DFT results

orthorhombic CuInSnTe4 (space group Imma); r²SCAN; volume of the unit cell (28 atoms): 850.5 Å³
tetragonal BaCuGe3 (space group I4mm); rev-vdW-DF2; unit cell volume: 223.3 Å³; number of atoms in the cell: 10; volume per atom: 22.33 Å³